Simulation summary

- Ti₂SSe₃ [P3m1, No. 156]: vdW-DF-C09 conventional cell volume 121.5 Å³, number of formula units Z 1
- BaF [P4/nmm]: vdW-DF3-opt2 conventional cell volume 133.6 Å³, number of atoms in the cell 4
- Ca4Mg2CoRh3 [C2]: r²SCAN conventional cell volume (Z = 2) 431.4 Å³
- Zn₃HgCd₃S₇ [R3m, No. 160]: LDA conventional cell volume (hexagonal axes) 925.7 Å³, number of atoms in the cell 42